formula	symmetry	system	theory	remark	substitution energy E_sub [eV]
trigonal ordered W0.75Mo0.25Se0.75Te1.25	P3m1	Sb substituting for W (next to 6 Se), substitution level 1/9	optB88-vdW	doubtful: it includes the strain energy of another functional's geometry	2.38
tetragonal BiY2O2	I4/mmm	S substituting for O, substitution level 1/10	r2SCAN meta-GGA	-	4.91
FeSi-type RuSi	P213	Te substituting for Ru, 1 in 16	DFT (PBEsol)	doubtful	4.96
A15 AuTa3	Pm-3n	Co substituting for Ta, substitution level 1/24	MACE-MPA-0 (machine-learned potential)	-	0.40
cubic GaCu4La	F-43m	Au substituting for Cu, substitution level 1/16	r2SCAN meta-GGA	-	-0.51
L21 AlCu2Ti	-	In substituting for Al, substitution level 1/8	r²SCAN-L	doubtful: it includes the strain energy of another functional's geometry	0.81
MgCd2Hg2S5	I-4m2	Sb substituting for Mg, 1 in 5	SevenNet-0 (machine-learned potential)	-	2.41
tetragonal TaP	I41md	Sc substituting for Ta, substitution level 1/18	HSE06 hybrid DFT	doubtful: it includes the strain energy of another functional's geometry	0.27
tetragonal Bi4SnSc5	I4/m	Ag substituting for Bi, substitution level 1/12	DFT (PBEsol)	-	1.81
NiTa2O6	P42/mnm	Te substituting for Ta, 1 in 8	DFT (PBEsol)	-	7.14
chalcopyrite AlAgSe2	I-42d	Ge substituting for Se, substitution level 1/16	DFT (PBEsol)	-	2.67
hexagonal Hf2GeN	P63/mmc	C substituting for N, substitution level 1/8	SevenNet-0 (machine-learned potential)	-	1.03
rhombohedral GaY2Te	R-3m	Sc substituting for Y, substitution level 1/14	r²SCAN+SOC	doubtful: it includes the strain energy of another functional's geometry	0.49
scheelite NbYO4	-	Mn substituting for Nb, substitution level 1/10	r2SCAN meta-GGA	-	5.19
monoclinic Ta2Zn3O8	C2/c	Bi substituting for Zn (site 1 of 2), substitution level 1/6	r²SCAN+D3(BJ)	-	3.46
monoclinic Ga3In3S2Te4	Cm	Se substituting for S (site 1 of 2), substitution level 1/6	PET-MAD-S 1.6+D3(BJ) (machine-learned potential)	-	0.13
monoclinic Hf5C4O	C2/m	B substituting for C (site 1 of 2), substitution level 1/12	r2SCAN meta-GGA	-	1.08
trigonal InZnCa	P31m	Ni substituting for Zn, substitution level 1/9	BEEF-vdW	doubtful: it includes the strain energy of another functional's geometry	0.34
SC16 GaAs	Pa-3	Si substituting for Ga, substitution level 1/32	r²SCAN+SOC	doubtful: it includes the strain energy of another functional's geometry	1.06
CdIn4As4Se	R3m	Ge substituting for As (site 1 of 4), 1 in 16	r2SCAN meta-GGA	-	1.55
triclinic Bi4Sb2S2Te7	P1	Sn substituting for Bi (site 3 of 4), substitution level 1/8	HSE06+D3(BJ)	doubtful: it includes the strain energy of another functional's geometry	0.32
rhombohedral NiBa3O4	R-3c	Sn substituting for Ni, substitution level 1/4	optB88-vdW	doubtful: it includes the strain energy of another functional's geometry	-0.43
V2Ta Laves phase	Fd-3m	Cd substituting for vanadium, substitution level 1/16	DFT (PBEsol)	-	1.12
rhombohedral SnZnRh4Sc2	R-3m	Al substituting for Zn, substitution level 1/4	r²SCAN+rVV10	-	-0.95